[DFT-r2SCAN] CrCoGe (space group P63/mmc): elastic constant (C11) = 319 GPa, elastic constant (C12) = 141 GPa, elastic constant (C13) = 90.3 GPa, elastic constant (C33) = 233 GPa, elastic constant (C44) = 39.0 GPa
[r2SCAN+rVV10 shifted to the HSE06 gap] BaAgSbSe3 (space group C2/c): calculated onset above band gap = 0.08 eV, onset of direct absorption at 10 per μm = 2.17 eV, direct absorption at 589 nm = 8.7 per μm, efficiency of an ideal solar cell 0.5 μm thick by direct absorption = 25.9 %
[r2SCAN+U+rVV10] NaTl3MnCl6 (space group R-3c): electron mass (in the ab plane) = 0.85 m_e, electron mass (along c) = 2.2 m_e
[r2SCAN+U] Sr7CaMn4Fe4O24 (space group R3m): electrons per atom (filled shells, Mn 3d) = 4.8, band centre from the Fermi level (filled shells, Mn 3d) = -4.09 eV, electrons per atom (filled shells, Fe 3d) = 5.6, band centre from the Fermi level (filled shells, Fe 3d) = -5.82 eV, electrons per atom (filled shells, O 2p) = 5.1, band centre from the Fermi level (filled shells, O 2p) = -2.46 eV
[a fit to the RPA's screening (on r2SCAN's bands)] ZnB3As3Se (space group R3m): inverse range of the screening = 1.31 Å⁻¹
[HSE06 + spin-orbit coupling] interface of Cd0.625Mg0.375Te with Hg0.6875Cd0.3125Te grown on CdTe(110): electron barrier from the first layer into the second = -1.151 eV, hole barrier from the first layer into the second = -0.564 eV, calculated first layer's gap = 1.821 eV, calculated second layer's gap = 0.107 eV
[DFT-HSE06] Mo4GeSn3 (space group P-43m): lowest optical phonon at the zone centre (negative if imaginary) = -42.47 cm⁻¹
[PET-OMAD-S (machine-learned potential)] ZrSc2Pt3Cd3 (space group Amm2): formation energy = -0.73 eV/atom
[DFT-r2SCAN] Cr23C6-type Co23B6, sulfur dissolved at low concentration (remark: it replaces B; with a chemical potential of -0.57 eV for the replaced atom): heat of solution from its element = -0.06 eV
[r2SCAN+U+rVV10] Co(H2PO4)2·2H2O (space group P21/c): magnetic moment = 0.00 μB/atom
[DFT-r2SCAN] LaAuIn (space group Pnma): quadrupole coupling size (In) = 176 MHz, highest NQR line (In) = 29.3 MHz
[DFT-PBEsol] CaBiAsO6 (space group P312): formation energy = -1.61 eV/atom
[DFT-r2SCAN] NiPtGe2 (space group P21/m): electrons per atom (filled shells, Ni 3d) = 8.9, band centre from the Fermi level (filled shells, Ni 3d) = -2.41 eV, electrons per atom (filled shells, Pt 5d) = 8.9, band centre from the Fermi level (filled shells, Pt 5d) = -4.36 eV, electrons per atom (filled shells, Ge 4s) = 1.5, band centre from the Fermi level (filled shells, Ge 4s) = -9.28 eV
[r2SCAN+rVV10] Cs2Zn3SnAs4 (space group C222): field gradient Vzz (Cs) = -3.67 ×10²¹ V/m², field gradient's asymmetry (Cs) = 0.03, quadrupole coupling size (Cs) = 0.305 MHz, highest NQR line (Cs) = 0.065 MHz, field gradient Vzz (Sn) = -2.30 ×10²¹ V/m², field gradient's asymmetry (Sn) = 0.00
[r2SCAN with HSE06 band edges] perovskite strontium hafnium sulfide, V_Sr, growth conditions most conducive to defect formation (remark: further charges may be stable): formation energy with Fermi level at valence band top (charge +4) = 0.03 eV, formation energy with Fermi level at valence band top (charge +2) = 0.60 eV, formation energy with Fermi level at valence band top (charge +1) = 2.25 eV, formation energy with Fermi level at valence band top (charge 0) = 2.83 eV, formation energy with Fermi level at valence band top (charge -2) = 3.93 eV
[DFT-r2SCAN] Cs2Sb3O(PO4)3 (space group P-1): isochoric specific heat at 298 K = 0.398 J/(g K)
[r2SCAN+U] Cr2O(PO4) (space group C2/c): gain of a spin spiral over the lowest collinear order = 0.0 meV per magnetic atom, share of a twist's cost that competing couplings take away = 15 %, angle from collinear of the spiral's nearest spins that turn = 0.00 °, twist of the spin spiral = 0 ° per nm
[DFT-r2SCAN] AgTi4Se8 (space group F-43m): states at the Fermi level = 0.22 per eV per atom
[r2SCAN+rVV10 shifted to the HSE06 gap] C18H15ClN4O2 (space group P-1): calculated onset above band gap = 0.03 eV, onset of direct absorption at 10 per μm = 2.29 eV, direct absorption at 589 nm = 0.00 per μm, efficiency of an ideal solar cell 0.5 μm thick by direct absorption = 18.5 %
[MS0] Hg2PCl2 (space group C2/m): formation energy = -0.47 eV/atom
[r2SCAN+rVV10] Si2CN4(100)/hexagonal CdS(11-20) junction: work of separation = 0.72 J/m², shortest distance across = 2.18 Å, interface dipole = 0.61 eV
[r2SCAN+rVV10 with HSE06 band edges] Fm-3m Ag(111) on Pbca HfO2(011) (remark: this method failed a lab check: a barrier's change between two metals on one substrate): electron barrier = 2.44 eV, hole barrier = 3.57 eV
[r2SCAN+rVV10] Fe2SeS (space group P4mm) (remark: without LO-TO splitting): highest zone-center phonon = 345 cm-1
[r2SCAN+rVV10] Tl3YBi2S6 (space group C2/m): shear modulus = 26.2 GPa, Young's modulus = 67.0 GPa, Poisson ratio = 0.28, density = 6.86 g/cm³, hydrostatic bulk modulus = 50.3 GPa, universal anisotropy index = 1.2
[DFT-r2SCAN] fluorite-type PtAl2 (space group Fm-3m), -2.4% uniaxial strain along [001]: lowest optical phonon at the zone centre (negative if imaginary) = 239.4 cm⁻¹
[DFT-r2SCAN] Pd5InAs(100) surface (space group P4/mmm), terminated by Pd3As over Pd2In and, on the other side, terminated by Pd2In over Pd3As: mean surface energy = 1.38 J/m², mean tensile surface stress averaged over directions = 1.2 N/m
[PBEsol+D3] Al3PAs2 (space group P-3m1) (remark: doubtful): density of states within about 0.2 eV of the Fermi level = 0.355 states/eV per atom
[DFT-r2SCAN] Rb2Ta15O32 (space group R-3): density = 8.88 g/cm³, energy above competing phases = -12 meV/atom, cohesive energy = 7.25 eV/atom, states at Fermi level = 0.18 per eV per atom
[HSE06 with r2SCAN's spin-orbit shift] 2D heterostructure SnSe2/WSeS: calculated lower sheet's gap = 1.90 eV, calculated upper sheet's gap = 1.45 eV
[r2SCAN+U] Cu3Ni(OH)6Br2 (space group R-3m): mean Bader charge (Cu) = 1.22 e, mean Bader charge (Ni) = 1.35 e, mean Bader charge (O) = -1.20 e, mean Bader charge (H) = 0.59 e, mean Bader charge (Br) = -0.65 e
[the bands' velocities (r2SCAN, with PBEsol's spin-orbit correction)] ScHf3N4 (space group Pm-3m): plasma energy in r2SCAN, with any correction for spin-orbit coupling = 8.01 eV
[DFT-r2SCAN] Th2Cr2C3 (space group C2/m): field gradient Vzz (Th) = 53.1 ×10²¹ V/m², field gradient's asymmetry (Th) = 0.85, quadrupole coupling size (Th) = 3996 MHz, highest NQR line (Th) = 1082 MHz, field gradient Vzz (Cr) = -6.98 ×10²¹ V/m², field gradient's asymmetry (Cr) = 0.27